Calculated properties

compound & symmetry & functional & remark & result \\
\hline
TaCo6Ti5 & Cmmm & PET-OMat-S (machine-learned potential) & without LO-TO splitting & highest-frequency Γ mode without LO–TO splitting 304 cm^-1 \\
Pb2ZrTiO6 & I4mm & r2SCAN & - & mass density 7.94 g/cm³ \\
Ca4RhPd2 & R-3m & r2SCAN & - & main component V$_{zz}$ of the EFG tensor at Rh 0.63 ×10²¹ V/m²; EFG asymmetry parameter η at the Rh site 0.00; main component V$_{zz}$ of the EFG tensor at Pd 0.12 ×10²¹ V/m²; EFG asymmetry parameter η at the Pd site 0.00; absolute value of the nuclear quadrupole coupling constant of palladium 1.88 MHz; highest pure quadrupole resonance frequency of palladium 0.563 MHz \\
orthorhombic LiNaK$_{2}$TeSe & I2$_{1}$2$_{1}$2$_{1}$, #24 & PET-MAD-S 1.6 (machine-learned potential) & - & V/N 29.6 Å^3/atom \\
triclinic NbRbO$_{3}$ (010) surface & - & r2SCAN & - & surface energy σ 0.30 J/m^2 \\
V12Zn3Ga & Pmmm & r2SCAN & - & ΔE$_{f}$ -0.08 eV atom⁻¹ \\
La6CoPdPt2 & R3 & r2SCAN & - & real relative permittivity (n² − k²) at 633 nm -3.5; imaginary dielectric function ε$_{2}$(633 nm) 17 \\
MgCuAl4 & Cmcm & r2SCAN & - & 11 component of the elastic stiffness tensor in Voigt notation 144 GPa; 12 component of the elastic stiffness tensor in Voigt notation 36.3 GPa; 13 component of the elastic stiffness tensor in Voigt notation 60.2 GPa; 22 component of the elastic stiffness tensor in Voigt notation 182 GPa; 23 component of the elastic stiffness tensor in Voigt notation 65.4 GPa; 33 component of the elastic stiffness tensor in Voigt notation 119 GPa \\